AgMgInSe3 in C2221
functional: r2SCAN+rVV10
bulk modulus: 52 GPa

C13H14N4O3S in P-1, no. 2
functional: r2SCAN+rVV10
energy above the convex hull: 196 meV atom⁻¹
cohesive energy: 4.90 eV per atom
density: 1.52 g/cm³